Simulation summary

Q: What does r²SCAN+rVV10 shifted to the HSE06 gap give for Cs2Ce2CdS6 (C2/m)?
A: The refractive index at 589 nm (perpendicular to the ab plane) is 2.29, the refractive index at 589 nm (along b) is 2.71 and the refractive index at 589 nm (along a) is 2.73.

Q: What does MGGAC give for rhombohedral Na2ZrCl6 (R-3)?
A: The hole mass (harmonic mean over directions) is 1.638 m_e.

Q: What does DFT (r2SCAN) give for the (221) surface of PtAg3 (Pm-3m)?
A: The work function is 4.56 eV.

Task: estimate the DFT (r2SCAN) result for orthorhombic ordered Zr0.25Ti0.75C (Pmmm).
Answer: density of states within about 0.2 eV of the Fermi level 0.130 states/eV per atom

Task: estimate the r²SCAN+rVV10 result for monoclinic Ba3TlBr (P2_1/m).
Answer: formation energy -1.01 eV/atom

Task: estimate the HSE06+SOC result for p-type transport in monoclinic YBiO4 (C2/c).
Answer: Seebeck coefficient at 600 K (doping 1e+18 per cm³) 786 μV/K, Seebeck coefficient at 600 K (doping 1e+19 per cm³) 587 μV/K, Seebeck coefficient at 600 K (doping 1e+20 per cm³) 390 μV/K and Seebeck coefficient at 600 K (doping 1e+21 per cm³) 206 μV/K

Task: estimate the DFT (r2SCAN) result for orthorhombic ZrPd2Cu (Pmmn).
Answer: volume 15.5 Å³/atom

Q: What does r²SCAN+D3(BJ) give for tetragonal RbNa2TaSe4 (I-42m)?
A: The electron effective mass is 1.04 m_e.

Q: What does DFT (r2SCAN) give for monoclinic ordered Ti2Se2.5S0.5 (C2/m)?
A: The colour CIELAB (L*) is 71, the colour CIELAB (a*) is 1, the colour CIELAB (b*) is 16 and the colour CIELAB (C*) is 16.

Task: estimate the r²SCAN+rVV10 shifted to the HSE06 gap result for LaAgSnSe3 (Cmcm).
Answer: calculated onset above band gap 0.52 eV, onset of direct absorption at 10 per μm 2.42 eV, direct absorption at 589 nm 0.00 per μm and efficiency of an ideal solar cell 0.5 μm thick by direct absorption 13.4 %

Q: What does DFT (r2SCAN) give for trigonal LaYZn2Ga2 (P-3m1)?
A: The elastic constant (C11) is 164 GPa, the elastic constant (C12) is 34.2 GPa, the elastic constant (C13) is 45.9 GPa, the elastic constant (C33) is 96.2 GPa, the elastic constant (C44) is 57.4 GPa and the elastic constant (C14) is 4.1 GPa.

Q: What does DFT (r2SCAN) give for LaAg (Cmcm)?
A: The magnetic moment is 0.00 μB/atom.

Task: estimate the PBEsol+DMFT result for NbCr3C4 (Pm-3m) (-3% biaxial strain in the (001) plane).
Answer: largest lasting moment of a d shell in the paramagnet 0.683 μB, largest instantaneous moment of a d shell 2.000 μB and mass enhancement of the quasiparticles 1.654

Task: estimate the DFT (r2SCAN) result for the (100) cubic HfNiIrAl surface (F-43m) (terminated by half a plane of NiIr, with HfAl beneath).
Answer: work function 4.29 eV

Task: estimate the DFT (r2SCAN) result for monoclinic Rb2CaCd2O4 (C2/m).
Answer: calculated band gap 1.65 eV

Task: estimate the r²SCAN+rVV10 result for monoclinic Y2Cl3 (C2/m).
Answer: elastic constant (C44) 18.3 GPa, elastic constant (C55) 21.6 GPa, elastic constant (C66) 26.8 GPa, elastic constant (C15) 6.0 GPa, elastic constant (C25) 4.3 GPa and elastic constant (C35) 12.2 GPa